Q: What does rev-vdW-DF2 give for WOSCl6 (P1)?
A: The unit cell volume is 220.7 Å³, the number of atoms in the cell is 9 and the volume per atom is 24.52 Å³.

Task: estimate the EAM (force field) result for Pd5Pb (R32).
Answer: unit cell volume (hexagonal axes, 18 atoms) 306.4 Å³

Task: estimate the HSE06 hybrid DFT result for In3ZnCo4 (P4/mmm).
Answer: unit cell volume 110.6 Å³ and number of atoms in the cell 8

Q: What does DFT-LDA give for copper?
A: The unit cell volume (4 atoms) is 43.91 Å³ and the volume per atom is 10.98 Å³.

Q: What does PET-OMAD-S (machine-learned potential) give for SnSi2C3 (Imm2)?
A: The conventional cell volume is 143.5 Å³ and the number of atoms in the cell is 12.

Task: estimate the HSE06 hybrid DFT result for In3HgZn2Ba6 (Immm).
Answer: conventional cell volume (Z = 2) 902.7 Å³

Task: estimate the PET-OMat-S (machine-learned potential) result for MoSO4 (Cmmm) (remark: doubtful: it relaxed to a cell whose proportions differ from the given one's by over 8%).
Answer: volume of the conventional unit cell 132.6 Å³ and number of atoms in the cell 12

Q: What does PET-OMat-S (machine-learned potential) give for Zr2NbO6 (P-3m1)?
A: The unit cell volume is 99.10 Å³ and the number of atoms in the cell is 9.

Q: What does HSE06 hybrid DFT give for InCd2AuSe4 (Cm)?
A: The unit cell volume (16 atoms) is 456.4 Å³ and the volume per atom is 28.52 Å³.

Q: What does DFT-LDA give for Hg2SiGeSe2 (Pc)?
A: The cell volume V is 265.4 Å³ and the number of atoms in the cell is 12.

Task: estimate the r2SCAN+D3(BJ) result for LiH4PCO3 (P21/c) (remark: doubtful: the cell isn't fully relaxed).
Answer: unit cell volume (Z = 4) 385.3 Å³

Q: What does PBE+U give for Pt2NiP2O10 (P21/c)?
A: The cell volume V (30 atoms) is 355.5 Å³.

Q: What does GGA-PBE give for Nb2SrBaO6 (Fm-3m)?
A: The cell volume is 549.2 Å³ and the number of formula units Z is 4.

Task: estimate the r2SCAN+rVV10 result for Ag2NOF7 (P1).
Answer: cell volume V (11 atoms) 159.8 Å³

Task: estimate the r2SCAN meta-GGA result for Dy2NiAs2 (P63/mmc).
Answer: cell volume V (Z = 2) 204.3 Å³ and volume per atom 20.43 Å³

Task: estimate the GGA-PBEsol result for rock-salt PbSe (Fm-3m).
Answer: cell volume V (8 atoms) 226.8 Å³ and volume per atom 28.35 Å³